{"compound": "ScNiGa2", "space_group": "Cmcm", "method": "DFT (r2SCAN)", "total spin moment [μB/formula unit]": 0.00}
{"compound": "Bi2LuO4I", "space_group": "P4/mmm, #123", "method": "vdW-DF-cx", "net moment [μB/formula unit]": 0.00}
{"compound": "Pt7Co", "space_group": "I4/mmm, #139", "method": "DFT (r2SCAN)", "remark": "another spin order may be lower", "magnetic moment per formula unit [μB]": 3.88}
{"compound": "Ni2Co", "space_group": "C2/m, #12", "method": "DFT (r2SCAN)", "magnetic moment [μB per formula unit]": 3.28}
{"compound": "Mg2Y3", "space_group": "P4/mmm, #123", "method": "DFT (r2SCAN)", "magnetic moment [μB/formula unit]": 0.00}
{"compound": "VAsO5 (vanadium(V) oxide arsenate)", "space_group": "P21/c, #14", "method": "PBE+U", "net moment per formula unit [μB]": 0.00}
{"compound": "Bi4PdI2", "space_group": "I4/mcm, #140", "method": "r2SCAN+rVV10", "magnetic moment per formula unit [μB]": 0.00}
{"compound": "HgIn2Se4", "space_group": "I-4", "method": "r2SCAN+rVV10", "total magnetic moment [μB/formula unit]": 0.00}
{"compound": "ThC2N4", "space_group": "P4/mmm, #123", "method": "DFT (r2SCAN)", "magnetic moment [μB per formula unit]": 0.00}
{"compound": "K2NaTlSn2O6", "space_group": "Cm", "method": "DFT (r2SCAN)", "net magnetic moment [μB per formula unit]": 0.00}
{"compound": "Bi7MoO32N8", "space_group": "Cm, #8", "method": "r2SCAN+rVV10", "magnetic moment [μB/formula unit]": 0.00}
{"compound": "Mg2CO3I2", "space_group": "P321, #150", "method": "DFT (r2SCAN)", "total spin moment [μB per formula unit]": 0.00}